Calculated properties

When Mg5TeSe4 (space group I-4m2) (at 300 K) is calculated with r²SCAN+rVV10, the frequency below which heat is carried in 100 nm grains (50%) is 66 cm-1 and the frequency below which heat is carried in 100 nm grains (90%) is 114 cm-1.
When CaCo2Mn4O12 (space group C2, #5) is calculated with HSE, the sizes of the largest moments within atomic spheres (Mn) is 2.63 μB.
When the (11-20) surface of MgScS2 (space group R-3m, #166) (9.0 Å thin film) is calculated with r²SCAN, the surface energy is 1.06 J/m2.
When ZnBeScAlO5 (space group Pbam, #55) is calculated with r²SCAN, the bulk modulus is 189 GPa.